Al2NbRu (I-4m2)
functional: PET-OMAD-S (machine-learned potential)
volume of the unit cell: 119.9 Å³
number of formula units Z: 2
volume per atom: 14.98 Å³

Cm6TeO12 (R-3)
functional: DFT-r2SCAN
cell volume (hexagonal axes, 57 atoms): 851.6 Å³

trigonal strontium digermanide
functional: DFT-PBEsol
unit cell volume: 74.22 Å³
number of formula units Z: 1

MnRu2Ta3 (P4/mmm)
functional: DFT-PBEsol
cell volume (Z = 1): 89.71 Å³
volume per atom: 14.95 Å³

Au2La3NaO6 (C2/m)
functional: MACE-MPA-0 (machine-learned potential)
volume of the unit cell (Z = 2): 476.0 Å³
volume per atom: 19.83 Å³

Al2Ge3Li2O12Si (P1)
functional: SevenNet-0 (machine-learned potential)
cell volume: 215.4 Å³
number of formula units Z: 1

FeMnPt6 (P4/mmm)
functional: DFT-PBE
unit cell volume (Z = 1): 120.3 Å³

NaGaP (C2/m)
functional: r2SCAN+rVV10
unit cell volume (36 atoms): 718.2 Å³
volume per atom: 19.95 Å³